C20H8F2Mn2O8S2 (space group P-1, no. 2) | rVV10 (remark: without LO-TO splitting) | highest phonon wavenumber at q = 0 (without LO–TO splitting) 3155 cm-1
CdPb2S2Se (space group Imm2, no. 44), strained +1.5% in shear between [001] and [100] | MACE-MPA-0 (machine-learned potential) | strain energy 0.344 meV atom⁻¹ | shear stress 0.290 GPa
Cu2ScCrO4 (space group P-3m1), at 600 K | r²SCAN+U | cubic anharmonic force as a percentage of the harmonic force at classical thermal displacements 24 | percent of heat-carrying phonon scattering due to four-phonon processes 20 | percent of lattice heat conduction due to interband phonon tunneling 3
CoAuIn (space group Imma) | PBEsol | lowest zone-center optical phonon frequency (negative if imaginary) -44.66 cm-1
monoclinic zirconium oxide, Ba_{Zr} defect | HSE06 (remark: the host may rearrange around Ba_Zr(+2); a lower state of Ba_Zr(+2) may be missing) | μ_spin(q = +2) 2 Bohr magnetons
C20H4F10O6 (space group P21/c), S on F's site, site 4e at 0.46 0.09 0.85 | r²SCAN+rVV10 with HSE06 band edges | transition level ε(1+/0) measured from the VBM 0.01 eV | transition level ε(1+/0) measured down from the CBM 4.64 eV | transition level ε(0/1−) measured from the VBM 2.58 eV | transition level ε(0/1−) measured down from the CBM 2.08 eV
RbTlCeF6 (space group P42nm) | r²SCAN shifted to the HSE06 gap | n(0) 1.54 | high-frequency dielectric constant 2.38 | index of refraction at 589 nm 1.57 | long-wavelength birefringence 0.021 | double refraction for 589 nm light 0.022 | Abbe number 26
ordered Hf0.5Zr0.5O2 (space group P21/c, no. 14) | r²SCAN+rVV10 | cell volume per atom 12.6 Å³ per atom
Zr2Lu3YP6 (space group Amm2, no. 38), (010) plane strained biaxially by -0.75% | r2SCAN (remark: without LO-TO splitting) | highest phonon wavenumber at q = 0 (without LO–TO splitting) 357 cm-1
Zn2Rh5Y2Sb (space group P4/mbm, no. 127) | r2SCAN | unscreened Drude plasma energy 3.41 eV | smallest eigenvalue of the unscreened plasma frequency tensor 2.48 eV | ħω of the lowest plasmon 12.85 eV | localized surface plasmon resonance quality factor −ε1/ε2 at 633 nm 0.14 | opaque-surface solar absorptance α_sol 43 % | visible transmittance T_vis at a film thickness of 10 nm 27 %
HgS (mercuric sulfide) (space group Pmmn, no. 59) | r²SCAN+rVV10 | electron effective mass me* along the a direction 0.065 m0 | electron m* (∥ c) 0.14 m0 | me* along b 0.16 m0; vs expt.: HgS (zinc blende, F-43m): electron mass 0.05 m_e
fcc Ir (space group Fm-3m) | r2SCAN | reflectance (λ = 450 nm) 75 % | reflectance (λ = 550 nm) 73 % | reflectance (λ = 633 nm) 74 % | reflectance (λ = 650 nm) 74 %
Ir3FeZr8 (space group C222, no. 21) | r2SCAN | Zr 4d partial density of states at the Fermi level per eV per Zr atom 0.82 | Fe 3d partial density of states at the Fermi level per eV per Fe atom 0.74 | Ir 5d partial density of states at the Fermi level per eV per Ir atom 0.31
ZnCuV2 (space group Pmma, no. 51) | r2SCAN | unscreened Drude plasma energy 5.21 eV | smallest eigenvalue of the unscreened plasma frequency tensor 4.23 eV | ħω of the lowest plasmon 15.27 eV | localized surface plasmon resonance quality factor −ε1/ε2 at 633 nm 0.03 | opaque-surface solar absorptance α_sol 37 % | visible transmittance T_vis at a film thickness of 10 nm 21 %
glassy Se-As-Sb-Ge (18 at.% As, 15 at.% Sb and 11 at.% Ge, balance Se) | r²SCAN with HSE06's shift (remark: a learned potential made the glass) | index of refraction at 1550 nm 2.924
Sr3Ni4Zn2 (space group C2/m) | r2SCAN | absorption cross section per particle volume (C_abs/V) for a small sphere immersed in water, 400 to 700 nm 22 μm²/μm³ | absorption cross section per particle volume (C_abs/V) for a small sphere immersed in water, 700 to 1350 nm 6.4 μm²/μm³
interface of CdSTe (18.75% Te) with Cd0.625Mg0.375S0.3125Se0.6875 on a (001) CdS0.8125Te0.1875 substrate | HSE06 + spin-orbit coupling | band offset CBM(Cd0.625Mg0.375S0.3125Se0.6875) − CBM(CdS0.8125Te0.1875) 0.297 eV | band offset VBM(CdS0.8125Te0.1875) − VBM(Cd0.625Mg0.375S0.3125Se0.6875) 0.406 eV | calculated band gap of CdS0.8125Te0.1875 1.533 eV | calculated band gap of Cd0.625Mg0.375S0.3125Se0.6875 2.236 eV
Sn2Hf2SeS (space group P4mm, no. 99) | r2SCAN | lowest zone-center optical phonon frequency (negative if imaginary) 56.01 cm-1
Sc2PdAl3 (space group P63/mmc) | r2SCAN | absolute value of the nuclear quadrupole coupling constant of palladium 30.5 MHz | highest Pd NQR frequency 9.14 MHz | Vzz(Al) -0.96 ×10²¹ V/m² | asymmetry parameter of the electric field gradient at Al 0.66 | absolute value of the nuclear quadrupole coupling constant of aluminum 3.42 MHz | highest Al NQR frequency 0.957 MHz
Cs2SrThSe4 (space group P2/m) | r²SCAN+rVV10 | E_hull 0.0 meV atom⁻¹ | E_coh 4.56 eV per atom | mass per unit volume 5.27 g/cm³ | ΔHf (incl. SOC) -1.974 eV per atom
SnInAg2Cl8 (space group P2/m, no. 10) | r²SCAN+rVV10 | cell volume per atom 25.1 Å³ per atom
FrVO5P (space group P212121, no. 19) | r²SCAN+U | magnitude of ms(V) with SOC 0.71 Bohr magnetons | net spin magnetisation including spin-orbit coupling 1.00 μB per formula unit
TaW3 (space group Immm), +3% biaxial strain in the (100) plane | PBEsol | density of electronic states g(E) within roughly 0.2 eV on either side of the Fermi level 0.410 states/eV per atom | avg. Fermi velocity vF 7.315 10⁵ m/s | strain energy 45.27 meV atom⁻¹ | mean in-plane stress (negative in compression) 14.43 GPa
Ti2Se3 (space group R-3c, no. 167), +1% biaxial strain in (0001), no Poisson relaxation | r2SCAN | lowest zone-center optical phonon frequency (negative if imaginary) 86.00 cm-1